DFT results

At the DD-RSH-CAM level, GeH2S (space group Cm) shows a calculated lowest direct bandgap of 3.972 eV.
At the HISS level, Hg4PbSe4Te (space group I-4m2) shows a calculated lowest direct bandgap of 0.774 eV and a harmonic mean of the directional hole effective masses of 0.213 mₑ.
At the r2SCAN+D3(BJ)-ATM+SOC level, MgSeTe2Zn2 (space group Imm2) (+2.25% shear strain between [100] and [010]) shows a calculated lowest direct bandgap of 2.012 eV.
According to HSE06, C5Si3Ti2 (space group R3m) has a calculated lowest direct bandgap of 2.226 eV.